Simulation summary

| compound | symmetry | method | result |
|---|---|---|---|
| InGa$_{2}$Sb$_{3}$ | P3m1, trigonal | PET-OMat-S (machine-learned potential) | unit cell volume (Z = 1) 193.4 Å³ |
| CdCl2-type CdBr$_{2}$ | - | PBE+D3 | unit cell volume (hexagonal axes) 265.5 Å³; number of formula units Z 3 |
| HfCuSn | F$\bar{4}$3m, cubic | HSE06 | unit cell volume (Z = 4) 235.2 Å³; volume per atom 19.60 Å³ |
| Ga$_{3}$AlN$_{2}$P$_{2}$ | Cm, monoclinic | r2SCAN | unit cell volume 244.8 Å³; number of atoms in the cell 16 |
| BaYAg$_{2}$ | P4/mmm, tetragonal | r2SCAN | unit cell volume (4 atoms) 113.2 Å³ |
| Al7Mn3 | P3m1 | r2SCAN | unit cell volume 152.4 Å³; number of atoms in the cell 10 |
| RhBiS | P2$_{1}$3, cubic | SCAN | unit cell volume 233.6 Å³; number of atoms in the cell 12 |
| HgZn2SSe2 | I-4m2 | optB88-vdW | unit cell volume 285.4 Å³; number of formula units Z 2; volume per atom 23.78 Å³ |
| Fe$_{3}$Ge | Pm$\bar{3}$m, cubic | r²SCAN+rVV10 | unit cell volume 48.64 Å³; number of formula units Z 1 |
| 3R-CuRhO$_{2}$ | - | optB88-vdW | unit cell volume (hexagonal axes, 12 atoms) 146.3 Å³; volume per atom 12.19 Å³ |
| CdHg$_{2}$S$_{3}$ | Cmc2$_{1}$, orthorhombic | PBEsol | unit cell volume (Z = 4) 606.9 Å³ |
| Pt$_{7}$SnSb$_{2}$ | I4/mmm, tetragonal | r2SCAN | unit cell volume (20 atoms) 362.1 Å³ |